First-principles data

Crystal	Symmetry	Case	Functional	Resistivity times mean free path, ρλ (in the basal plane) [10⁻¹⁶ Ω m²]	Resistivity times mean free path, ρλ (along c) [10⁻¹⁶ Ω m²]
rhombohedral Zr2InN	R-3m	constrained to the Ti2InN lattice	PBEsol	17.43	17.93
AlYSn2	I4/mmm	on the lattice of MgYSn2	PBEsol	12.37	17.70